Computed values

| Formula | Symmetry | Method | Remark | Result |
|---|---|---|---|---|
| Rb2Zn2ThSe3S2 | Cmcm | r2SCAN | - | crystal density 4.74 g/cc; formation energy with respect to competing phases 25 meV atom⁻¹; energy of cohesion 3.86 eV per atom |
| glassy Al-Y-O (cation ratio Al:Y = 67:33) | - | r2SCAN+rVV10 | a learned potential made the glass | volumetric mass density 3.92 g/cc |
| In2Ga3 | R-3m | r2SCAN | - | crystal density 6.78 g/cc; energy of cohesion 2.57 eV per atom; density of states at the Fermi level 0.40 per eV per atom |
| In2CrTe6 | P2/m | r2SCAN+rVV10 | - | crystal density 6.11 g/cc; formation energy with respect to competing phases 129 meV atom⁻¹; energy of cohesion 2.91 eV per atom; density of states at the Fermi level 0.21 per eV per atom |